DFT-LDA run on SrHI3O9 (space group P21/c) finished: unit cell volume (56 atoms) = 756.0 Å³
DFT (PBEsol) run on cubic Hf (hafnium metal) (space group #220) finished: unit cell volume = 344.5 Å³, number of atoms in the cell = 16
r²SCAN+U+rVV10 run on triclinic CaCo2Mn4O12 (space group #1) finished: unit cell volume (19 atoms) = 205.6 Å³
DFT (PBEsol) run on cubic Sb4SiS8 (space group #216) finished: unit cell volume = 1308 Å³, number of atoms in the cell = 52
MACE-MPA-0 (machine-learned potential) run on orthorhombic Sc6InN7 (space group #71) finished: unit cell volume = 327.1 Å³, number of formula units Z = 2
WC run on La2AgSi2 (space group C2/m) finished: unit cell volume (Z = 4) = 475.6 Å³
r²SCAN+rVV10 run on hexagonal MgSn5N4 (space group #187) finished: unit cell volume (Z = 2) = 319.4 Å³
HSE06 hybrid DFT run on tetragonal BeZn3Se4 (space group #121) finished: unit cell volume = 342.9 Å³, number of atoms in the cell = 16
PBE0+SOC run on orthorhombic NaLi2Lu3Rh3Sb3 (space group #44) finished: unit cell volume = 428.6 Å³, number of atoms in the cell = 24
r2SCAN meta-GGA run on Sn2Ge2Hf3SiO16 (space group Pmm2) finished: unit cell volume = 265.4 Å³, number of atoms in the cell = 24
r²SCAN+rVV10 run on tetragonal Cu2ZnGeSe4 (CZGeSe) (space group #82) finished: unit cell volume (16 atoms) = 343.4 Å³, volume per atom = 21.46 Å³
r²SCAN+rVV10 run on rhombohedral IrPd2AgO6 (space group #146) finished: unit cell volume (hexagonal axes) = 348.4 Å³, number of formula units Z = 3, volume per atom = 11.61 Å³
DFT (PBE) run on tetragonal YCuCoP2 (space group #119) finished: unit cell volume (10 atoms) = 144.2 Å³
DFT (PBEsol) run on Hf2V6SiGe3 (space group C2) finished: unit cell volume = 355.3 Å³, number of formula units Z = 2, volume per atom = 14.80 Å³
SevenNet-l3i5 (machine-learned potential) run on monoclinic Na2Ga2SeTe3 (space group #5) finished: unit cell volume = 528.7 Å³, number of atoms in the cell = 16
r²SCAN+rVV10 run on orthorhombic RbMgRhI6 (space group #74) finished: unit cell volume (36 atoms) = 1472 Å³